DFT-r2SCAN run on FeCo3 (space group Fm-3m), (110) surface finished: Ead of H using r²SCAN = -0.54 eV, Ead of S using r²SCAN = -2.21 eV, r²SCAN adsorption energy difference ΔE_H* − ΔE_S* = 1.67 eV
DFT-r2SCAN run on Ti8N5 (space group P-4m2, tetragonal) finished: Ead of H using r²SCAN = -0.87 eV, r²SCAN adsorption energy of OH = -2.182 eV, r2SCAN adsorption energy of H relative to that of OH = 1.32 eV